First-principles data

MgGeAs2 (Pna21) / vdW-DF-cx / unit cell volume (Z = 4) 410.8 Å³
tetragonal SrNb<sub>6</sub>O (P4/nmm) / r2SCAN+rVV10 / cell volume V (Z = 2) 285.6 Å³
Sc2In2YN5 (C2/m) / DFT-PBEsol / unit cell volume (20 atoms) 246.9 Å³
trigonal Hf<sub>2</sub>TiS<sub>5</sub>Se (P3m1) / rev-vdW-DF2 / unit cell volume (Z = 1) 192.4 Å³
hexagonal K<sub>2</sub>SeO (P6<sub>3</sub>mc) / DFT-PBEsol / unit cell volume (Z = 2) 199.5 Å³
hexagonal Nb<sub>4</sub>P<sub>2</sub>O (P-6m2) / DFT-PBEsol / unit cell volume (7 atoms) 107.6 Å³
triclinic C<sub>6</sub>H<sub>16</sub>N<sub>6</sub>NiS<sub>2</sub> (P-1) / r2SCAN+rVV10 / unit cell volume 282.1 Å³ / number of atoms in the cell 31 / volume per atom 9.100 Å³
orthorhombic CoNiGeSi (Pmm2) / DFT-PBEsol / cell volume 47.41 Å³ / number of formula units Z 1 / volume per atom 11.85 Å³
rhombohedral Sb<sub>8</sub>Te<sub>9</sub> (R-3m) / PBE+D3(BJ) / unit cell volume (hexagonal axes, Z = 3) 1595 Å³
rhombohedral ZnC<sub>2</sub>S<sub>2</sub>O<sub>6</sub>F<sub>6</sub> (R-3) / r2SCAN+rVV10 / volume of the conventional unit cell (hexagonal axes) 629.3 Å³ / number of formula units Z 3 / volume per atom 12.34 Å³
rhombohedral Ba<sub>7</sub>Ga<sub>2</sub>Bi<sub>6</sub> (R3) / DFT (r2SCAN) / cell volume (hexagonal axes, Z = 3) 1782 Å³
trigonal Mg<sub>6</sub>Ta<sub>2</sub>SiC (P3m1) / DFT (r2SCAN) / unit cell volume (10 atoms) 188.1 Å³ / volume per atom 18.81 Å³
cubic Ba<sub>2</sub>BiCuO<sub>6</sub> (Fm-3m) / DFT (r2SCAN) / unit-cell volume 555.6 Å³ / number of formula units Z 4
K2MoCl6 (Fm-3m) / DFT (LDA) / cell volume V 836.0 Å³ / number of atoms in the cell 36
orthorhombic Os<sub>2</sub>Ga<sub>5</sub>Si (Pnnm) / DFT (r2SCAN) / conventional cell volume (16 atoms) 281.1 Å³ / volume per atom 17.57 Å³
CsCl-type CoSi / SevenNet-l3i5 (machine-learned potential) / unit-cell volume 21.56 Å³ / number of formula units Z 1
Ni5Cu2Al7 (Cmmm) / PET-OMat-S (machine-learned potential) / volume of the unit cell (Z = 2) 344.9 Å³
orthorhombic LiCu<sub>6</sub>Al (Amm2) / PET-OMAD-S (machine-learned potential) / volume of the unit cell (Z = 2) 187.5 Å³
orthorhombic CsK<sub>3</sub>Ag<sub>4</sub>Ti<sub>2</sub>Te<sub>8</sub> (Amm2) / PET-OMat-S+D3(BJ) (machine-learned potential) / unit cell volume (36 atoms) 1154 Å³
HfTe2 (P-3m1) / vdW-DF-cx / unit-cell volume 86.88 Å³ / number of atoms in the cell 3
tetragonal EuAl<sub>2</sub>Ga<sub>2</sub> (I4/mmm) / PET-OMat-S (machine-learned potential) / volume of the unit cell 204.5 Å³ / number of formula units Z 2
tetragonal Cs<sub>4</sub>Sn<sub>5</sub> (I4mm) / DFT (r2SCAN) / cell volume 896.2 Å³ / number of atoms in the cell 18
monoclinic Hf<sub>3</sub>TiWC<sub>4</sub> (Cm) / DFT (r2SCAN) / cell volume 228.4 Å³ / number of atoms in the cell 18
orthorhombic Ba<sub>2</sub>GaSe (Cmcm) / DFT (r2SCAN) / conventional cell volume 594.7 Å³ / number of formula units Z 4 / volume per atom 37.17 Å³
cubic Ba<sub>2</sub>TlTaO<sub>6</sub> (Fm-3m) / r2SCAN-L / unit cell volume (Z = 4) 604.0 Å³ / volume per atom 15.10 Å³
trigonal SrIn<sub>2</sub>H<sub>2</sub> (P-3m1) / DFT-PBEsol / volume of the unit cell (5 atoms) 93.72 Å³ / volume per atom 18.74 Å³
Mn2Co2Nb2O9 (P1) / PBE+U / unit-cell volume 349.8 Å³ / number of atoms in the cell 30 / volume per atom 11.66 Å³
Li4Ag2ZnGa (R3m) / DFT-PBEsol / unit-cell volume (hexagonal axes, Z = 3) 355.2 Å³
tetragonal Na<sub>2</sub>CaSbH (P4/mmm) / hybrid DFT (HSE06) / cell volume (5 atoms) 108.6 Å³
tetragonal Ba<sub>2</sub>TiSnO<sub>6</sub> (P4/mmm) / SevenNet-l3i5 (machine-learned potential) / conventional cell volume (10 atoms) 138.9 Å³ / volume per atom 13.89 Å³
KPbNbTcO6 (P4mm) / r2SCAN+rVV10 / cell volume (10 atoms) 126.3 Å³ / volume per atom 12.63 Å³
TaPd (P4/mmm) / HSE12s / unit cell volume (Z = 1) 31.94 Å³